Computed values

At the r2SCAN level, ordered Mg$_{0.5}$Cd$_{0.5}$Sn$_{0.5}$Ge$_{0.5}$O$_{3}$ (R3, rhombohedral) shows a conventional cell volume (hexagonal axes, 30 atoms) of 328.9 Å³.
According to r²SCAN+U, Yb$_{2}$V$_{2}$O$_{7}$ (Fd$\bar{3}$m, cubic) has a volume of the conventional unit cell (88 atoms) of 976.8 Å³.
According to r2SCAN, Ca$_{2}$IrGaC$_{6}$ (Pmmm, orthorhombic) has a unit cell volume (20 atoms) of 276.4 Å³.
According to rev-vdW-DF2, VPtS2Se2 (Pm) has a cell volume V (12 atoms) of 231.7 Å³.